First-principles data

[r²SCAN+SOC] CuCaN (P4₂/mmc, no. 131) (remark: The undoped crystal's own electrons and holes change the coefficient by 10 μV/K or more up to 10¹⁹ per cm³ at 600 K and up to 10²⁰ at 900 K, and the second set's often at heavier doping and lower temperature too. Those values, of which some even have their sign reversed, hang on the gap, and on giving electrons and holes the same relaxation time. r2SCAN usually makes a gap too narrow. HSE06 gives these bands a gap of 1.36 eV): undoped carriers of each sign (300 K) = 5.1e+15 per cm³, undoped carriers of each sign (600 K) = 2.3e+18 per cm³, undoped carriers of each sign (900 K) = 2.2e+19 per cm³
[r²SCAN+SOC] Ca4Cu3Zn2P5 (P63/mmc) (remark: The undoped crystal's own electrons and holes change the coefficient by 10 μV/K or more up to 10¹⁹ per cm³ at 300 K, up to 10¹⁹ at 600 K and up to 10²⁰ at 900 K, and the second set's often at heavier doping and lower temperature too. Those values hang on the gap, and on giving electrons and holes the same relaxation time. r2SCAN usually makes a gap too narrow. HSE06 gives these bands a gap of 0.59 eV): undoped carriers of each sign (300 K) = 4.2e+18 per cm³, undoped carriers of each sign (600 K) = 2.6e+19 per cm³, undoped carriers of each sign (900 K) = 6.1e+19 per cm³
[HSE06+SOC] MoWSe₃S (P6̄m2, no. 187): undoped carriers of each sign (600 K) = 1.7e+16 per cm³, undoped carriers of each sign (900 K) = 3.9e+17 per cm³